DFT results

Q: What does r2SCAN with HSE06 band edges give for a native Se interstitial (Se_{i}) in Zn3BeSe4 (I-42m)?
A: The zero-phonon line for electron capture in charge state +1 is 2.52 eV, the reorganisation energy λ for electron capture by a centre of charge +1 is 0.26 eV, the mean phonon energy ħω for electron capture at q = +1 is 35 meV, the lower bound on the Huang–Rhys factor S for electron capture in charge state +1 is 7.5, the classical CC-diagram barrier to nonradiative electron trapping by a defect of charge +1 is 4.87 eV and the peak photon energy emitted if electron capture by the +1 charge state is radiative is 2.26 eV.

Task: estimate the r2SCAN with HSE06 band edges result for a Sn vacancy (V_{Sn}) in In2SnO5 (Cmcm).
Answer: ZPL position for hole capture by a center of charge -1 1.49 eV, relaxation energy for hole capture in charge state -1 0.60 eV, classical barrier ΔEb for non-radiative hole capture in the -1 charge state 0.33 eV and PL peak position for radiative hole capture by the -1 charge state 0.89 eV

Q: What does r2SCAN with HSE06 band edges give for a F vacancy (V_{F}) in Na5Hf2F13 (C2/m) (crystallographic position 8j, x/a = 0.13, y/b = 0.27, z/c = 0.93) (remark: further charges may be stable)?
A: The ZPL position for hole capture by a center of charge 0 is 7.35 eV, the relaxation energy for hole capture in charge state 0 is 2.16 eV, the mean energy of the phonons coupled to hole capture by a centre of charge 0 is 39 meV, the lower bound on the electron–phonon coupling strength (Huang–Rhys S) for hole capture at defect charge 0 is 54.8, the classical barrier ΔEb for non-radiative hole capture in the 0 charge state is 3.12 eV and the PL peak position for radiative hole capture by the 0 charge state is 5.19 eV.

Task: estimate the r2SCAN with HSE06 band edges result for Ba on K's site in KLiYF5 (P21/c).
Answer: ZPL position for hole capture by a center of charge 0 8.70 eV, relaxation energy for hole capture in charge state 0 1.82 eV, mean energy of the phonons coupled to hole capture by a centre of charge 0 39 meV, lower bound on the electron–phonon coupling strength (Huang–Rhys S) for hole capture at defect charge 0 47.0, classical barrier ΔEb for non-radiative hole capture in the 0 charge state 6.50 eV and PL peak position for radiative hole capture by the 0 charge state 6.88 eV

Q: What does DD-RSH-CAM give for Sb on S's site in zinc-blende ZnS (F-43m)?
A: The zero-phonon line for electron capture in charge state 0 is 2.23 eV, the reorganisation energy λ for electron capture by a centre of charge 0 is 0.51 eV, the mean phonon energy ħω for electron capture at q = 0 is 29 meV, the lower bound on the Huang–Rhys factor S for electron capture in charge state 0 is 17.4, the classical CC-diagram barrier to nonradiative electron trapping by a defect of charge 0 is 1.45 eV and the peak photon energy emitted if electron capture by the 0 charge state is radiative is 1.72 eV.

Q: What does r2SCAN with HSE06 band edges give for substitutional Er on the Ga site (Er_{Ga}) in Rh2O3(II)-type Ga2O3 (remark: further charges may be stable)?
A: The zero-phonon line for electron capture in charge state +1 is 3.35 eV, the reorganisation energy λ for electron capture by a centre of charge +1 is 1.32 eV, the mean phonon energy ħω for electron capture at q = +1 is 57 meV, the lower bound on the Huang–Rhys factor S for electron capture in charge state +1 is 23.2, the classical CC-diagram barrier to nonradiative electron trapping by a defect of charge +1 is 0.78 eV and the peak photon energy emitted if electron capture by the +1 charge state is radiative is 2.03 eV.

Task: estimate the r2SCAN with HSE06 band edges result for Mg on Al's site in Al11O15N (P1) (site 1a at 0.53 0.0 0.48).
Answer: zero-phonon line for electron capture in charge state 0 4.14 eV, reorganisation energy λ for electron capture by a centre of charge 0 1.42 eV, mean phonon energy ħω for electron capture at q = 0 81 meV, lower bound on the Huang–Rhys factor S for electron capture in charge state 0 17.6, classical CC-diagram barrier to nonradiative electron trapping by a defect of charge 0 1.30 eV and peak photon energy emitted if electron capture by the 0 charge state is radiative 2.72 eV

Task: estimate the r2SCAN with HSE06 band edges result for an O vacancy (V_{O}) in La3Mo4O16F (P-1) (Wyckoff position 2i (0.45, 0.83, 0.0)) (remark: further charges may be stable).
Answer: ZPL position for hole capture by a center of charge +1 3.40 eV, relaxation energy for hole capture in charge state +1 0.87 eV, mean energy of the phonons coupled to hole capture by a centre of charge +1 76 meV, classical barrier ΔEb for non-radiative hole capture in the +1 charge state 1.82 eV, PL peak position for radiative hole capture by the +1 charge state 2.52 eV and PL band width W(300 K) for hole capture by the +1 state 0.64 eV

Task: estimate the r2SCAN+rVV10 with HSE06 band edges result for Mg on Sn's site in Mg4SnSe6 (Cc) (remark: further charges may be stable).
Answer: zero-phonon line for electron capture in charge state -1 1.11 eV, reorganisation energy λ for electron capture by a centre of charge -1 0.76 eV, mean phonon energy ħω for electron capture at q = -1 22 meV, lower bound on the Huang–Rhys factor S for electron capture in charge state -1 35.3 and classical CC-diagram barrier to nonradiative electron trapping by a defect of charge -1 0.04 eV

Q: What does DD-RSH-CAM give for substitutional Pt on the Zr site (Pt_{Zr}) in ferroelectric orthorhombic ZrO2?
A: The ZPL position for hole capture by a center of charge -1 is 3.31 eV, the relaxation energy for hole capture in charge state -1 is 1.71 eV, the mean energy of the phonons coupled to hole capture by a centre of charge -1 is 49 meV, the lower bound on the electron–phonon coupling strength (Huang–Rhys S) for hole capture at defect charge -1 is 34.8, the classical barrier ΔEb for non-radiative hole capture in the -1 charge state is 0.37 eV and the PL peak position for radiative hole capture by the -1 charge state is 1.60 eV.

Q: What does r2SCAN with HSE06 band edges give for interstitial Ti in MgTi2O2(PO4)2 (P21/c) (remark: further charges may be stable)?
A: The zero-phonon line for electron capture in charge state +3 is 2.62 eV, the reorganisation energy λ for electron capture by a centre of charge +3 is 0.70 eV, the mean phonon energy ħω for electron capture at q = +3 is 80 meV, the lower bound on the Huang–Rhys factor S for electron capture in charge state +3 is 8.8 and the peak photon energy emitted if electron capture by the +3 charge state is radiative is 1.92 eV.

Task: estimate the r2SCAN with HSE06 band edges result for substitutional Ti on the Al site (Ti_{Al}) in Al2O3 (Pbcn).
Answer: ZPL position for hole capture by a center of charge 0 4.18 eV, relaxation energy for hole capture in charge state 0 1.11 eV, mean energy of the phonons coupled to hole capture by a centre of charge 0 86 meV, lower bound on the electron–phonon coupling strength (Huang–Rhys S) for hole capture at defect charge 0 12.9, classical barrier ΔEb for non-radiative hole capture in the 0 charge state 2.13 eV and PL peak position for radiative hole capture by the 0 charge state 3.07 eV